Simulation summary

monoclinic ordered SnS0.25Se0.75 [C2/m], -2.4% [001] uniaxial strain | MS0 | volume per atom 26.1 A^3/atom
orthorhombic Mn-Co-Ni compound Mn3Co3Ni2 [Immm] | DFT (PBEsol) | volume per atom 10.9 A^3/atom
Li2C2O4 [P21/c] | r2SCAN meta-GGA | volume per atom 9.3 A^3/atom
cubic Y6In2ON [Fm-3m] | r2SCAN meta-GGA | volume per atom 22.0 A^3/atom